First-principles data

LiNpSb₂ (P4/nmm) / DFT-r2SCAN / maximum local magnetic moment: 3.84 μB / magnetic polarization J: 0.00 T / absolute value of the spin polarization at E_F: 0.00 % / E(lowest non-FM order) − E(FM): -160 meV per magnetic atom
ScNi₂Al₂Si (Cmcm) / DFT-r2SCAN / ρ_calc: 4.70 g/cm3 / energy above the convex hull of competing phases: 72 meV/atom / atomization energy per atom: 4.88 eV atom⁻¹ / electronic DOS g(E_F): 0.48 per eV per atom